First-principles data

Task: estimate the r²SCAN+U result for ZnMnMo3O8 (zinc manganese molybdenum oxide) [P6_3mc, No. 186].
Answer: cell volume 293.0 Å³, number of formula units Z 2 and volume per atom 11.27 Å³

Q: What does DFT-PBE give for intermetallic AuAgHg6 [R-3m, No. 166]?
A: The unit cell volume (hexagonal axes) is 616.0 Å³ and the number of formula units Z is 3.

Q: What does DFT-r2SCAN give for intermetallic HfNi2Cu [I-4m2, No. 119]?
A: The unit cell volume (Z = 2) is 104.0 Å³.

Task: estimate the PET-OMAD-S (machine-learned potential) result for Cu2S (copper sulfide) [Pn-3m, No. 224].
Answer: volume of the conventional unit cell (6 atoms) 115.7 Å³

Task: estimate the DFT-HSE06 result for ZrNbN2 (zirconium niobium nitride) [P4/mmm, No. 123].
Answer: unit cell volume 44.65 Å³ and number of atoms in the cell 4

Q: What does DFT-PBEsol give for Fe6Co5Pt [Pmmm]?
A: The volume of the conventional unit cell (Z = 1) is 137.0 Å³.

Q: What does HISS+SOC give for Rb2PbCl6 (rubidium lead chloride) [P-3m1, No. 164]?
A: The unit cell volume is 280.0 Å³ and the number of formula units Z is 1.

Q: What does DFT-PBE give for Ca3LuGeSi5 [Amm2, No. 38]?
A: The unit cell volume (20 atoms) is 420.8 Å³.

Q: What does DFT-r2SCAN give for Cd6SeS3Te2 [C2, No. 5]?
A: The volume of the unit cell is 695.9 Å³ and the number of atoms in the cell is 24.

Q: What does PW91 give for TlAlH4 (thallium aluminum hydride) [I4/mcm, No. 140]?
A: The volume of the unit cell is 287.9 Å³ and the number of atoms in the cell is 24.

Task: estimate the DFT-r2SCAN result for VPd6Au5 [Immm].
Answer: volume of the conventional unit cell (24 atoms) 381.1 Å³

Task: estimate the DFT-PBEsol result for CdZn7S6Se2 [P3m1].
Answer: volume of the conventional unit cell 330.0 Å³ and number of atoms in the cell 16

Task: estimate the r²SCAN+D3(BJ) result for LiZnN (lithium zinc nitride) [F-43m, No. 216].
Answer: volume of the unit cell 113.5 Å³, number of formula units Z 4 and volume per atom 9.460 Å³

Task: estimate the DFT-r2SCAN result for SrCaO2 (strontium calcium oxide) [P-3m1, No. 164].
Answer: unit-cell volume 244.9 Å³, number of formula units Z 4 and volume per atom 15.30 Å³

Q: What does HSE06+D3 give for C7H9NO2Se [P1]?
A: The volume of the unit cell (40 atoms) is 398.8 Å³.

Q: What does DFT (LDA) give for Al3SbAs2 [I-4m2, No. 119]?
A: The cell volume V is 291.2 Å³ and the number of atoms in the cell is 12.